First-principles data

MACE-MPA-0 (machine-learned potential) predicts that Cu<sub>2</sub>InAlS<sub>2</sub>Se<sub>2</sub> (space group C2) has a cell volume V (16 atoms) of 352.2 Å³.

GGA-PBEsol predicts that TiIn<sub>3</sub>N<sub>4</sub> (space group Pm-3m) has a unit cell volume of 95.77 Å³ and a number of atoms in the cell of 8.

r2SCAN+rVV10 predicts that Sr<sub>2</sub>Pb(PO<sub>4</sub>)<sub>2</sub> (space group R3m) has a unit cell volume (hexagonal axes, Z = 3) of 502.3 Å³ and a volume per atom of 12.88 Å³.

GGA-PBEsol gives YNi<sub>4</sub>SnAl<sub>2</sub> (space group R-3m) a conventional cell volume (hexagonal axes) of 365.5 Å³ and a number of formula units Z of 3.

GGA-PBEsol predicts that Sr<sub>2</sub>Sn (space group Pnma) has a cell volume (Z = 4) of 439.4 Å³.

rev-vdW-DF2 gives Ga<sub>3</sub>TeSe<sub>2</sub> (space group C2/m) a cell volume V (Z = 4) of 646.4 Å³ and a volume per atom of 26.93 Å³.

r2SCAN0 predicts that low-cristobalite AlPO<sub>4</sub> has a unit cell volume of 357.1 Å³ and a number of formula units Z of 4.

r²SCAN gives Li<sub>2</sub>ZnSiTe<sub>4</sub> (space group I-4) a conventional cell volume (Z = 2) of 469.2 Å³.

PET-OMat-S (machine-learned potential) predicts that Ti3Pt2NiSi3 (space group P3m1) has a volume of the unit cell (9 atoms) of 146.2 Å³.

GGA-PBEsol gives Hf3CN2 (space group P21/m) a cell volume of 139.6 Å³ and a number of formula units Z of 2.

HSE gives MgHgZn<sub>2</sub>TeSe<sub>3</sub> (space group P1) a volume of the conventional unit cell (8 atoms) of 214.7 Å³.

r²SCAN gives Ca(BrO3)2 (space group P-3) a unit-cell volume (Z = 1) of 144.3 Å³.

r2SCAN+rVV10 predicts that ZrSiTe (space group P4/nmm) has a unit cell volume of 134.0 Å³ and a number of atoms in the cell of 6.

BEEF-vdW gives Ru<sub>3</sub>Ga (space group Fm-3m) a unit cell volume (16 atoms) of 229.0 Å³ and a volume per atom of 14.31 Å³.

LDA predicts that L12 Pt<sub>3</sub>Ga has a cell volume V of 58.02 Å³ and a number of formula units Z of 1.

r²SCAN gives B<sub>3</sub>C<sub>3</sub>N<sub>2</sub> (space group P-4m2) a unit cell volume of 48.08 Å³, a number of formula units Z of 1 and a volume per atom of 6.010 Å³.